Computed values

Pb4MnSb3O13 in Cm by r²SCAN+U → Sb 5s electron count per atom (filled states) 0.7, normalized first moment of the occupied Sb 5s projected density of states about the VBM -9.21 eV, Sb 5p electron count per atom (filled states) 1.1, normalized first moment of the occupied Sb 5p projected density of states about the VBM -5.84 eV, O 2p electron count per atom (filled states) 5.0, normalized first moment of the occupied O 2p projected density of states about the VBM -3.48 eV
ZrTiZnAl in No. 99 by DFT-r2SCAN → Al 3p electron count per atom (filled states) 2.4, occupied Al 3p band centre relative to EF -2.92 eV
Mn₃Ir₄Ga in No. 47 by DFT-r2SCAN → Mn 3d electron count per atom (filled states) 5.5, occupied Mn 3d band centre relative to EF -2.93 eV, Ir 5d electron count per atom (filled states) 8.1, occupied Ir 5d band centre relative to EF -3.19 eV, Ga 4s electron count per atom (filled states) 1.1, occupied Ga 4s band centre relative to EF -8.08 eV
Cm₆IrCl₁₁ in No. 12 by r²SCAN+rVV10 → Cl 3p electron count per atom (filled states) 5.3, normalized first moment of the occupied Cl 3p projected density of states about the VBM -5.59 eV
KZnNpS₃ in No. 63 by r²SCAN+rVV10 → K 3p electron count per atom (filled states) 6.0, normalized first moment of the occupied K 3p projected density of states about the VBM -14.85 eV, Zn 3d electron count per atom (filled states) 10, normalized first moment of the occupied Zn 3d projected density of states about the VBM -8.19 eV, Np 6d electron count per atom (filled states) 2.0, Np 5f electron count per atom (filled states) 4.2
KTlZrTe₃ in No. 11 by r²SCAN+rVV10 → K 3p electron count per atom (filled states) 6.0, normalized first moment of the occupied K 3p projected density of states about the VBM -14.36 eV, Tl 6s electron count per atom (filled states) 1.9, normalized first moment of the occupied Tl 6s projected density of states about the VBM -5.04 eV, Tl 6p electron count per atom (filled states) 1.2, Zr 4d electron count per atom (filled states) 2.7
Tb₂Ge₂O₇ in No. 92 by DFT-r2SCAN → Tb 5d electron count per atom (filled states) 1.2, normalized first moment of the occupied Tb 5d projected density of states about the VBM -2.30 eV, Ge 4s electron count per atom (filled states) 0.5, normalized first moment of the occupied Ge 4s projected density of states about the VBM -6.53 eV, Ge 4p electron count per atom (filled states) 1.0, normalized first moment of the occupied Ge 4p projected density of states about the VBM -3.45 eV
KPuO₃ in No. 221 by r²SCAN+U → O 2p electron count per atom (filled states) 4.7, normalized first moment of the occupied O 2p projected density of states about the VBM -2.20 eV
Ba₂SrCaCu in No. 123 by DFT-r2SCAN → Ba 5p electron count per atom (filled states) 6.0, occupied Ba 5p band centre relative to EF -14.47 eV, Cu 3d electron count per atom (filled states) 9.9, occupied Cu 3d band centre relative to EF -3.15 eV
Zr6RhGa in R-3 by DFT-r2SCAN → Ga 4p electron count per atom (filled states) 2.5, occupied Ga 4p band centre relative to EF -2.25 eV
Al₂S₃ in No. 12 by DFT-r2SCAN → Al 3p electron count per atom (filled states) 1.7, S 3p electron count per atom (filled states) 4.7, normalized first moment of the occupied S 3p projected density of states about the VBM -2.51 eV
Y₂CuSn in No. 38 by DFT-r2SCAN → Y 4d electron count per atom (filled states) 2.0, occupied Y 4d band centre relative to EF -1.74 eV, Cu 3d electron count per atom (filled states) 9.7, occupied Cu 3d band centre relative to EF -3.04 eV, Sn 5s electron count per atom (filled states) 1.3, occupied Sn 5s band centre relative to EF -7.67 eV
LuSI in No. 59 by r²SCAN+rVV10 → Lu 5d electron count per atom (filled states) 1.9, Lu 4f electron count per atom (filled states) 14, normalized first moment of the occupied Lu 4f projected density of states about the VBM -3.98 eV, S 3p electron count per atom (filled states) 4.7, normalized first moment of the occupied S 3p projected density of states about the VBM -2.23 eV, I 5p electron count per atom (filled states) 5.3
Li2MnBr4 in Cmmm by r²SCAN+U → Mn 3d electron count per atom (filled states) 5.2, normalized first moment of the occupied Mn 3d projected density of states about the VBM -3.18 eV, Br 4p electron count per atom (filled states) 5.7, normalized first moment of the occupied Br 4p projected density of states about the VBM -2.06 eV
Y₅Rh₂In₄ in No. 55 by DFT-r2SCAN → In 5p electron count per atom (filled states) 2.3, occupied In 5p band centre relative to EF -2.07 eV
OsOCl₂ in No. 71 by r²SCAN+rVV10 → Os 5d electron count per atom (filled states) 6.0, normalized first moment of the occupied Os 5d projected density of states about the VBM -3.63 eV, O 2p electron count per atom (filled states) 4.7, normalized first moment of the occupied O 2p projected density of states about the VBM -5.44 eV, Cl 3p electron count per atom (filled states) 5.2, normalized first moment of the occupied Cl 3p projected density of states about the VBM -4.58 eV